According to r2SCAN, Ba₃Cu₄PbTe₈ [I4mm, No. 107] has a unit cell volume of 981.9 Å³ and a number of formula units Z of 2.
At the PET-OMat-S (machine-learned potential) level, Cl₆LiRb₂Tl [Fm-3m, No. 225] shows a unit cell volume (40 atoms) of 1140 Å³.
At the rMS-RPBEl level, AlGaIn₄Sc₆ [I4/mmm, No. 139] shows a unit cell volume (Z = 2) of 517.9 Å³.
According to r2SCAN, CdSTe₅Zn₅ [P3m1, No. 156] has a unit cell volume of 337.0 Å³ and a number of formula units Z of 1.
According to r2SCAN+D3(BJ)-ATM, InIr₂Zr [I4/mmm, No. 139] has a unit cell volume (Z = 2) of 135.7 Å³.
According to PET-OMat-S (machine-learned potential), Cu₂HfRh₄Zr₅ [I4mm, No. 107] has a unit cell volume of 423.0 Å³ and a number of formula units Z of 2.
At the r2SCAN level, As₃Hf₂P₃Y₄ [Cm, No. 8] shows a unit cell volume of 522.6 Å³, a number of atoms in the cell of 24 and a volume per atom of 21.78 Å³.
According to SevenNet-0 (machine-learned potential), W [Im-3m] has a unit cell volume (2 atoms) of 32.46 Å³.
At the r2SCAN level, AgFe₂Ge [P-3, No. 147] shows a unit cell volume of 1014 Å³ and a number of atoms in the cell of 72.
At the r2SCAN level, Sc6SbSe3 [P21/m] shows a unit cell volume of 447.4 Å³, a number of atoms in the cell of 20 and a volume per atom of 22.37 Å³.
According to PBEsol, Cu₂LaRh₂Sm [Imm2, No. 44] has a unit cell volume of 207.2 Å³ and a number of formula units Z of 2.
According to PBE, GaPt₈SbSc₂ [R3m, No. 160] has a unit cell volume (hexagonal axes, Z = 3) of 648.4 Å³.
At the PBE level, Hf4SnGeSi2O16 [P-4m2] shows a unit cell volume of 283.3 Å³ and a number of formula units Z of 1.
According to LDA, Mg₂N₄SiSn [Aem2, No. 39] (remark: doubtful: the cell isn't fully relaxed) has a unit cell volume of 384.0 Å³ and a number of atoms in the cell of 32.
According to PET-MAD-S 1.6 (machine-learned potential), AgAuLaPd₂Pt [Cm, No. 8] has a unit cell volume (12 atoms) of 229.3 Å³.
According to r2SCAN, gallium vanadate [Cmcm, No. 63] has a unit cell volume (Z = 4) of 274.9 Å³.
At the vdW-DF-cx level, SrYCuS3 [Cmcm] shows a unit cell volume of 507.9 Å³, a number of formula units Z of 4 and a volume per atom of 21.16 Å³.
At the r2SCAN level, Ni3Au3Sn2 [Pm] shows a unit cell volume of 126.7 Å³, a number of formula units Z of 1 and a volume per atom of 15.84 Å³.
According to r2SCAN+rVV10, Mn₃S₂Se [Imm2, No. 44] has a unit cell volume (Z = 2) of 265.1 Å³ and a volume per atom of 22.09 Å³.
At the r2SCAN level, In₂Ir₃Zn [P4/mmm, No. 123] shows a unit cell volume of 93.90 Å³ and a number of formula units Z of 1.
According to r2SCAN, CuLi₂PS₄ [I-4, No. 82] has a unit cell volume (16 atoms) of 298.0 Å³ and a volume per atom of 18.63 Å³.
At the r2SCAN level, B₆GeNi₂₀Sn₂ [Fm-3m, No. 225] shows a unit cell volume of 1165 Å³ and a number of formula units Z of 4.
According to r2SCAN, C₅Ti₄Zr [I4/m, No. 87] has a unit cell volume (20 atoms) of 215.4 Å³ and a volume per atom of 10.77 Å³.
At the r2SCAN+rVV10 level, In2F3 [C2/m] shows a unit cell volume of 349.6 Å³ and a number of atoms in the cell of 20.
At the PBEsol level, HgCaOSe [P3m1] shows a unit cell volume of 92.54 Å³, a number of formula units Z of 1 and a volume per atom of 23.13 Å³.
According to PET-OMat-S+D3(BJ) (machine-learned potential), 4H-zinc(II) sulfide has a unit cell volume (8 atoms) of 155.8 Å³ and a volume per atom of 19.47 Å³.
At the r2SCAN level, CoPbSn [P4/mbm, No. 127] shows a unit cell volume (Z = 4) of 233.0 Å³.
At the r2SCAN+U level, Ca3Mo2O7 [Cc] shows a unit cell volume of 610.1 Å³ and a number of atoms in the cell of 48.
According to r2SCAN+rVV10, Ir₂Se₄Zn [Fd-3m, No. 227] has a unit cell volume (Z = 8) of 1143 Å³ and a volume per atom of 20.41 Å³.
According to r2SCAN, InNaSe₂ [I-42d, No. 122] has a unit cell volume (16 atoms) of 486.2 Å³.
At the HSE06 level, CsF₂Li [Fd-3m, No. 227] shows a unit cell volume of 579.8 Å³, a number of formula units Z of 8 and a volume per atom of 18.12 Å³.
At the PBEsol level, CaCl₂H₄O₂ [C2/m, No. 12] shows a unit cell volume of 294.8 Å³ and a number of atoms in the cell of 18.